Computed values

Calculations on Nb2Mn3Sn [P63/mmc] with r2SCAN yield a distance to the convex hull of 38 meV/atom, an atomization energy per atom of 4.38 eV per atom, a DOS at EF of 0.69 per eV per atom, a band value of the electronic specific heat coefficient of 9.72 mJ/(mol K²), a D_calc of 8.01 g/cm³ and an E_form (SOC) of -0.081 eV per atom.
Calculations on ScCoGe3 [Cmmm, orthorhombic] with r2SCAN yield a distance to the convex hull of 39 meV/atom, an atomization energy per atom of 4.46 eV per atom, a DOS at EF of 0.50 per eV per atom, a band value of the electronic specific heat coefficient of 5.95 mJ/(mol K²) and a D_calc of 6.38 g/cm³.
Calculations on CsLiAlSb2 [C2/m, monoclinic] with r2SCAN+rVV10 yield a distance to the convex hull of 72 meV/atom, an atomization energy per atom of 2.83 eV per atom, a DOS at EF of 0.15 per eV per atom, a band value of the electronic specific heat coefficient of 1.75 mJ/(mol K²), a D_calc of 4.37 g/cm³ and an E_form (SOC) of -0.488 eV per atom.
With PET-OMAD-S (machine-learned potential), we obtain for B2PAs [I-42d, tetragonal] an entropy at 298.15 K of 55.56 J/(mol K).
Calculations on CaBi2 [Cmcm] with r2SCAN+rVV10 yield a heat capacity at 50 K and constant volume of 45.3 J/(mol K), a heat capacity at 100 K and constant volume of 63.9 J/(mol K), a heat capacity at 200 K and constant volume of 71.7 J/(mol K), a heat capacity at 298 K and constant volume of 73.5 J/(mol K), a heat capacity at 600 K and constant volume of 74.4 J/(mol K) and a heat capacity at 1000 K and constant volume of 74.7 J/(mol K).
With r2SCAN, we obtain for Hf3Nb3Ru10B4 [Amm2, orthorhombic] a distance to the convex hull of 0.0 meV/atom, an atomization energy per atom of 6.98 eV per atom, a DOS at EF of 0.22 per eV per atom, a band value of the electronic specific heat coefficient of 10.6 mJ/(mol K²), a D_calc of 11.43 g/cm³ and an E_form (SOC) of -0.671 eV per atom.
With r2SCAN, we obtain for Y6Ni13Al4 [Im-3m, cubic] a distance to the convex hull of 9 meV/atom, an atomization energy per atom of 4.84 eV per atom, a DOS at EF of 0.35 per eV per atom, a band value of the electronic specific heat coefficient of 18.9 mJ/(mol K²) and a D_calc of 6.54 g/cm³.
Calculations on Ba2Ag(BO3)2 [C2/m, monoclinic] with r2SCAN yield a heat capacity at 50 K and constant volume of 52 J/(mol K), a heat capacity at 100 K and constant volume of 108 J/(mol K), a heat capacity at 200 K and constant volume of 164 J/(mol K), a heat capacity at 298 K and constant volume of 195 J/(mol K), a heat capacity at 600 K and constant volume of 241 J/(mol K) and a heat capacity at 1000 K and constant volume of 261 J/(mol K).